Simulation summary

A15 V3Au [Pm-3n], -2.4% biaxial strain in the (001) plane by DFT (PBEsol) → lowest zone-centre optic mode frequency (negative when imaginary) 64.70 cm-1
hcp Ag [P63/mmc], +2.25% shear strain between [0001] and [11-20] by SCC-DFTB (tight binding) → lowest zone-centre optic mode frequency (negative when imaginary) 39.13 cm-1
RuW3CN3 [P-6m2] by PET-OMAD-S (machine-learned potential) → lowest zone-centre optic mode frequency (negative when imaginary) -250.0 cm-1
Cd2Zn2S3Te [R3m], -3% biaxial strain in the (0001) plane by DFT (PBEsol) → lowest zone-centre optic mode frequency (negative when imaginary) 18.79 cm-1
Ge2Sn2SSe3 [Pmm2] by MACE-MPA-0 (machine-learned potential) → lowest zone-centre optic mode frequency (negative when imaginary) -67.18 cm-1
W2TiMoSe8 [Pmm2] by r2SCAN+rVV10 → lowest zone-centre optic mode frequency (negative when imaginary) 22.10 cm-1
FrNa4Br5 [Immm] by DFT (PBEsol) → lowest zone-centre optic mode frequency (negative when imaginary) -47.68 cm-1, average high-frequency dielectric constant 2.901, mean long-wavelength refractive index 1.703
Cu2InAlSe4 [I-4], +0.75% biaxial strain in the (001) plane by SevenNet-l3i5+D3(BJ) (machine-learned potential) → lowest zone-centre optic mode frequency (negative when imaginary) 50.13 cm-1